At the r²SCAN, harmonic level, MgNi3Rh3P4 [P-6m2] shows a vibrational entropy at 298 K by r2SCAN of 298 J/(mol K), a highest phonon at Γ without the LO shift by r2SCAN of 430 cm⁻¹, a most imaginary phonon (negative, or 0 if there is none) by r2SCAN of 0 cm⁻¹, a lowest optical phonon at Γ (negative if imaginary) by r2SCAN of 55 cm⁻¹, a mean phonon frequency by r2SCAN of 226 cm⁻¹ and a zero-point energy by r2SCAN of 42.0 meV per atom.
According to r2SCAN, UIrAl [No. 189] has an energy above hull of 0.0 meV/atom, a cohesive energy of 6.20 eV/atom, a states at Fermi level of 0.60 per eV per atom, an unenhanced Sommerfeld coefficient of 4.23 mJ/(mol K²), a density of 13.34 g/cm³ and a formation energy with spin-orbit coupling of -0.846 eV/atom.
At the r2SCAN level, Co2Ni5Rh5 [No. 12] shows an energy above hull of 28 meV/atom, a cohesive energy of 4.97 eV/atom, a states at Fermi level of 0.91 per eV per atom, an unenhanced Sommerfeld coefficient of 25.7 mJ/(mol K²) and a density of 10.51 g/cm³.
At the r2SCAN level, CaAg2AlS4 [No. 121] shows an energy above hull of 70 meV/atom, a cohesive energy of 3.93 eV/atom, a states at Fermi level of 0.39 per eV per atom, an unenhanced Sommerfeld coefficient of 7.36 mJ/(mol K²) and a density of 4.10 g/cm³.
According to PBEsol+DMFT, NiCuAs [No. 216] has an electronic heat capacity coefficient γ of 4.545 mJ/(mol K²).
At the PBEsol+DMFT level, NiPt3 [No. 129] (fixed IrPt3 cell) shows an electronic heat capacity coefficient γ of 27.024 mJ/(mol K²).
At the r2SCAN level, NiSb with 5/10 substitution of Ni atoms by Ag and 5/10 substitution of Sb atoms by Ga (remark: it fails the test of stability) shows a volume change on forming from the elements of -6.90 %, a heat of formation of -0.1108 eV/atom and an energy above competing phases of 0.1214 eV/atom.
At the r²SCAN+rVV10 level, amorphous ZrHfON (20.6 at.% Zr, 14.9 at.% Hf, 51.6 at.% O and 12.9 at.% N) (remark: a learned potential made the glass) shows a vibrational entropy at 300 K of 2.36 k_B per atom and a zero-point energy of 67.9 meV/atom.
At the r2SCAN level, Ta4NbGe3 [No. 140] shows an energy above hull of 29 meV/atom, a cohesive energy of 6.65 eV/atom, a states at Fermi level of 0.42 per eV per atom, an unenhanced Sommerfeld coefficient of 8.00 mJ/(mol K²), a density of 13.03 g/cm³ and a formation energy with spin-orbit coupling of -0.428 eV/atom.
At the r2SCAN level, Zr2Rh3Si4 [Cmce] shows an energy above hull of 0.0 meV/atom, a cohesive energy of 6.15 eV/atom, a states at Fermi level of 0.32 per eV per atom, an unenhanced Sommerfeld coefficient of 6.66 mJ/(mol K²) and a density of 7.44 g/cm³.
According to r2SCAN, TiPd4Al5 [No. 123] has an energy above hull of 33 meV/atom, a cohesive energy of 4.71 eV/atom, a states at Fermi level of 0.34 per eV per atom, an unenhanced Sommerfeld coefficient of 8.1 mJ/(mol K²) and a density of 6.92 g/cm³.
According to PBEsol+DMFT, TaNbCN [No. 25] has an electronic heat capacity coefficient γ of 5.296 mJ/(mol K²).
At the r²SCAN+rVV10 level, Y4SnTe4 [No. 12] shows an energy above hull of 8 meV/atom, a cohesive energy of 4.95 eV/atom, a states at Fermi level of 0.06 per eV per atom, an unenhanced Sommerfeld coefficient of 1.26 mJ/(mol K²), a density of 5.59 g/cm³ and a formation energy with spin-orbit coupling of -1.515 eV/atom.
According to r2SCAN, Ca3CrN3 [No. 63] has an isochoric heat capacity (50 K) of 16.1 J/(mol K), an isochoric heat capacity (100 K) of 60.9 J/(mol K), an isochoric heat capacity (200 K) of 116.9 J/(mol K), an isochoric heat capacity (298 K) of 140.7 J/(mol K), an isochoric heat capacity (600 K) of 164.5 J/(mol K) and an isochoric heat capacity (1000 K) of 170.8 J/(mol K).
According to r²SCAN+rVV10, amorphous Zr67La25Ta8 oxide (remark: a learned potential made the glass) has a vibrational entropy at 300 K of 2.47 k_B per atom and a zero-point energy of 64.3 meV/atom.
At the r2SCAN level, NiPd2Cu6 [C2/m] shows an energy above hull of 45 meV/atom, a cohesive energy of 4.07 eV/atom, a states at Fermi level of 0.36 per eV per atom, an unenhanced Sommerfeld coefficient of 7.56 mJ/(mol K²) and a density of 9.90 g/cm³.
At the r²SCAN+rVV10 level, amorphous Se-Ge-Ga (38 at.% Ge and 19 at.% Ga, balance Se) (remark: a learned potential made the glass) shows a vibrational entropy at 300 K of 4.57 k_B per atom and a zero-point energy of 28.1 meV/atom.
At the r2SCAN level, Hf3TiRh4 [P4/mmm] shows an energy above hull of 82 meV/atom, a cohesive energy of 6.53 eV/atom, a states at Fermi level of 0.89 per eV per atom, an unenhanced Sommerfeld coefficient of 16.88 mJ/(mol K²), a density of 12.46 g/cm³ and a formation energy with spin-orbit coupling of -0.848 eV/atom.
According to PET-OMAD-S (machine-learned potential), Mo [No. 229] has a mean linear thermal expansion coefficient at 300 K of 5.466 10⁻⁶/K, a mean Grüneisen parameter at 300 K of 1.684, a heat capacity at constant pressure at 300 K of 23.44 J/(mol K) and an entropy at 298.15 K of 29.01 J/(mol K). Experiment gives Mo (Im-3m) a linear thermal expansion coefficient of 4.9 10⁻⁶/K (fiber), a Grüneisen parameter of 1.52, a heat capacity of 24.1 J/(mol K) (bcc, 293 K) and a standard entropy of 6.83 cal/(mol K) (298 K, low-temperature calorimetry).
According to r2SCAN, La3Ni4 [No. 63] has an energy above hull of 5 meV/atom, a cohesive energy of 4.61 eV/atom, a states at Fermi level of 0.70 per eV per atom, an unenhanced Sommerfeld coefficient of 11.48 mJ/(mol K²) and a density of 7.71 g/cm³.
According to r²SCAN, quasi-harmonic to first order, at constant pressure, with the electrons' part, if any, La3Th3PaO13 [R3] has a heat capacity at constant pressure at 300 K by r2SCAN of 424 J/(mol K).
At the r2SCAN level, amorphous Ca7Mg2La (remark: a learned potential made the glass) shows a vibrational entropy at 300 K of 5.15 k_B per atom and a zero-point energy of 21.6 meV/atom.
According to r2SCAN, BaMg6Sn4 [No. 187] has an energy above hull of 103 meV/atom, a cohesive energy of 2.61 eV/atom, a states at Fermi level of 0.23 per eV per atom, an unenhanced Sommerfeld coefficient of 5.8 mJ/(mol K²), a density of 4.36 g/cm³ and a formation energy with spin-orbit coupling of -0.306 eV/atom.
According to r2SCAN, TaCoRuPt [No. 47] has a cohesive energy of 6.61 eV/atom, a states at Fermi level of 0.45 per eV per atom, an unenhanced Sommerfeld coefficient of 4.24 mJ/(mol K²), a density of 15.68 g/cm³ and a formation energy with spin-orbit coupling of -0.445 eV/atom.
According to r²SCAN+U, WP3O9 [No. 9] has a vibrational entropy (50 K) of 20 J/(mol K), a vibrational entropy (100 K) of 61 J/(mol K), a vibrational entropy (200 K) of 143 J/(mol K), a vibrational entropy (298 K) of 214 J/(mol K), a vibrational entropy (600 K) of 382 J/(mol K) and a vibrational entropy (1000 K) of 530 J/(mol K).
According to PBEsol+DMFT, the (11-20) surface of CoCu2Al3 [P3m1] (4.1 Å film) has an electronic heat capacity coefficient γ of 32.346 mJ/(mol K²).
At the r²SCAN+U level, rhombohedral FeF3 shows a vibrational entropy (50 K) of 5.6 J/(mol K), a vibrational entropy (100 K) of 22.8 J/(mol K), a vibrational entropy (200 K) of 60.4 J/(mol K), a vibrational entropy (298 K) of 90.8 J/(mol K), a vibrational entropy (600 K) of 153.2 J/(mol K) and a vibrational entropy (1000 K) of 202.8 J/(mol K). In the lab, it shows a standard entropy of 98.4 J/(mol K) (298 K).
At the r2SCAN level, Ti4GaSiC2 [No. 187] shows an energy above hull of 35 meV/atom, a cohesive energy of 6.04 eV/atom, a states at Fermi level of 0.33 per eV per atom, an unenhanced Sommerfeld coefficient of 6.24 mJ/(mol K²) and a density of 4.92 g/cm³.
At the r2SCAN level, ScMgB4 [No. 71] shows an energy above hull of 5 meV/atom, a cohesive energy of 5.62 eV/atom, a states at Fermi level of 0.17 per eV per atom, an unenhanced Sommerfeld coefficient of 2.40 mJ/(mol K²) and a density of 3.17 g/cm³.
At the r2SCAN level, Ba2ScPd4Sn3 [No. 115] shows an energy above hull of 84 meV/atom, a cohesive energy of 4.20 eV/atom, a states at Fermi level of 0.53 per eV per atom, an unenhanced Sommerfeld coefficient of 12.4 mJ/(mol K²), a density of 7.51 g/cm³ and a formation energy with spin-orbit coupling of -0.767 eV/atom.
According to r2SCAN, Mn4Co8GeSi3 [R-3m] has an energy above hull of 1 meV/atom, a cohesive energy of 4.72 eV/atom, a states at Fermi level of 0.27 per eV per atom, an unenhanced Sommerfeld coefficient of 10.1 mJ/(mol K²) and a density of 7.98 g/cm³.
According to r2SCAN, SiS2 [No. 33] has a vibrational entropy (50 K) of 6.0 J/(mol K), a vibrational entropy (100 K) of 20.4 J/(mol K), a vibrational entropy (200 K) of 47.7 J/(mol K), a vibrational entropy (298 K) of 70.2 J/(mol K), a vibrational entropy (600 K) of 116.7 J/(mol K) and a vibrational entropy (1000 K) of 153.6 J/(mol K). When SiS2 (Ibam) is measured, the standard entropy is 80 J/(mol K).